crystal  symmetry  case  theory  remark  result
Ba3 Ga2 In1 Sr3  P-62m, no. 189  -  r²SCAN  -  mean Bader basin volume (Ba) 35.9 Å³; mean Bader basin volume (Sr) 26.1 Å³; mean Bader basin volume (In) 68.0 Å³; mean Bader basin volume (Ga) 55.6 Å³
C17H20N2O  P1, no. 1  -  r²SCAN+rVV10 shifted to the HSE06 gap  -  refractive index at 589 nm (at 48° from a) 1.67; refractive index at 589 nm (at 29° from c) 1.79; refractive index at 589 nm (at 43° from b) 1.90
Hf1 O8 Ti1 Zr2  Cmmm, no. 65  -  HSE  -  theoretical band gap 4.2 eV
F2 Xe1  I4/mmm, no. 139  uniaxial strain ∥ [001]: -1.5%  DFT-LDA  -  electron effective mass 0.95 m_e
Co4 Mn1 Ti3  R-3m, no. 166  -  r²SCAN, with a core hole  -  mean Co 2p3/2 binding energy with a core hole 778.79 eV; range of the Co 2p3/2 binding energies over the sites 0.02 eV
Ga9 Ir2  Pc, no. 7  -  r²SCAN  -  states at the Fermi level 0.21 per eV per atom
Zn3Se2S  Cc  (13-3) surface  r²SCAN  -  surface energy 0.5 J/m2
Hg1 Se1 Te1 Zn1  P3m1, no. 156  -1.5% (001) biaxial strain  GGA-PBEsol  -  lowest optical phonon at the zone centre (negative if imaginary) 19.87 cm⁻¹
Au1 Ga2 Sr1 Zn1  I-4m2, no. 119  -  r²SCAN  -  formation energy -0.5 eV/atom
P3 Y1 Zn3  P63/mmc, no. 194  -  r²SCAN  -  energy above hull 0.0 meV/atom; cohesive energy 3.42 eV/atom; density 4.64 g/cm³
Ni3 Sc2 Sr1  P4/mmm, no. 123  -  r²SCAN  -  shear modulus 34.2 GPa; Young's modulus 89.3 GPa; Poisson ratio 0.31; density 5.47 g/cm³; hydrostatic bulk modulus 76.8 GPa; universal anisotropy index 0.16
tetragonal CuAlSe2(101) covered by tetragonal MgGeP2(101), coincidence cell 2  -  -  r²SCAN+rVV10  -  shortest distance across 2.16 Å
Ag4 Ba2 Ge3 In1  P-4m2, no. 115  -  r²SCAN  -  states at the Fermi level per eV per atom of its element (Ba 5d) 0.51; states at the Fermi level per eV per atom of its element (Ag 4d) 0.095; states at the Fermi level per eV per atom of its element (In 5s) 0.084; states at the Fermi level per eV per atom of its element (In 5p) 0.56; states at the Fermi level per eV per atom of its element (Ge 4s) 0.033; states at the Fermi level per eV per atom of its element (Ge 4p) 0.71
Al4 O15 Sc2 Sr6  C2, no. 5  H interstitial, growth conditions most conducive to defect formation  r²SCAN with HSE06 band edges  -  formation energy with Fermi level in mid gap 0.80 eV
O3 Pb1 Sn1  R-3, no. 148  +4.5% uniaxial deformation along [1-100], cell otherwise fixed  SevenNet-l3i5 (machine-learned potential)  -  energy relative to the unstrained cell 14.13 meV/atom; uniaxial stress, positive in tension 5.591 GPa
P1 Ru1 S1  P21/c, no. 14  Ru vacancy  r²SCAN with HSE06 band edges  further charges may be stable  zero phonon line (hole capture at charge 0) 0.67 eV; relaxation energy (hole capture at charge 0) 0.12 eV; mean phonon energy (hole capture at charge 0) 34 meV; lower bound on the Huang Rhys factor (hole capture at charge 0) 3.5; classical barrier to nonradiative capture (hole capture at charge 0) 0.66 eV; emission peak if radiative (hole capture at charge 0) 0.56 eV